DFT results

Task: estimate the LDA+U result for rhombohedral Co3IrSb4Te4 in R3.
Answer: mixing energy relative to IrSbTe and CoSbTe in the P213 structure 8.220 meV per atom